Simulation summary

MoGaAl4 (C2221); r2SCAN meta-GGA; mass density: 5.00 g/cm³; atomization energy per atom: 4.04 eV atom⁻¹; N(EF): 0.167 per eV per atom
CaTiO3 (Cmcm); r2SCAN meta-GGA; hole mass parallel to the c-axis: 1.2 m_0; hole effective mass along b: 1.4 m_0; hole eff. mass (a direction): 12 m_0
RbC6O2Br4 (P212121); r2SCAN meta-GGA; elastic stiffness C11: 13.0 GPa; elastic stiffness C12: 6.9 GPa; elastic stiffness C13: 8.2 GPa; elastic stiffness C22: 9.3 GPa; elastic stiffness C23: 4.3 GPa; elastic stiffness C33: 26.7 GPa
La3Au5Si2 (P21/c); r2SCAN meta-GGA; theoretical Eg: 0.00 eV
CuGaF4 (P-43m), at 4 gigapascals; DFT-LDA; N(E) within ~0.2 eV of EF: 1.211 states/eV per atom
La2Ru2Zn3 (C2/m); r2SCAN meta-GGA; volume-normalized absorption cross section of a small nanosphere in water (400–700 nm): 15 μm²/μm³; volume-normalized absorption cross section of a small nanosphere in water (700–1350 nm): 5.3 μm²/μm³
LiCa2AgCl6 (R3), +2% biaxial strain parallel to (0001); rSCAN (remark: doubtful); hole effective mass (harmonic mean over directions): 3.465 m_0
Li2CdSn (F-43m); PET-MAD-S 1.6 (machine-learned potential); average volume per atom: 19.3 Å³/atom
Hf2TiTaN (P4/mmm); r2SCAN meta-GGA; Vzz at the Hf nucleus: -20.1 ×10²¹ V/m²; EFG asymmetry (Hf): 0.01; abs(CQ) for Hf: 1639 MHz; highest ν_NQR(Hf): 351 MHz; Vzz at the Ti nucleus: -7.53 ×10²¹ V/m²; EFG asymmetry (Ti): 0.00
R-Nb2O5 (C2/m), Hf on Nb's site; r2SCAN with HSE06 band edges; zero-phonon line energy E_ZPL for capture of an electron by the defect with charge 0: 2.57 eV
Ac2MgH8 (Imm2); r2SCAN meta-GGA; electron effective mass along [010]: 0.35 m_0; electron effective mass along the a axis: 0.55 m_0; electron effective mass along [001]: 0.63 m_0
RhAu3Sb2 (P21/c); r2SCAN+rVV10; formation energy from the elements: -0.12 eV atom⁻¹